Compound, Space group, Theory, Remark, Result
WRu3Co2, P-6m2, r²SCAN, another spin order may be lower, net magnetic moment 3.81 μB per formula unit
AgCsI2, C2/c, r²SCAN, -, magnetic moment per formula unit 0.00 μB
PbRh6Si4, P-6m2, PBE, -, net moment per formula unit 0.00 μB
Ni2CaSi, Pmmn, PBE, -, magnetic moment 0.00 μB per formula unit